Simulation summary

COS (space group R3m) by PET-MAD-S 1.6+D3(BJ) (machine-learned potential) => volume 21.4 Å³ per atom
Al2Zn2SrGe2 (space group P-3m1, #164) by r²SCAN => formation energy -0.32 eV per atom
ordered Sn0.5Ge2.5Pb (space group Cmm2, #35) by HSE06 => volume 28.6 Å³ per atom
Mg2Sr13 (space group P-1, #2) by r²SCAN => elastic constant (C44) 12.7 GPa, elastic constant (C55) 9.0 GPa, elastic constant (C66) 8.5 GPa, elastic constant (C14) -0.5 GPa, elastic constant (C15) 4.9 GPa, elastic constant (C16) -1.2 GPa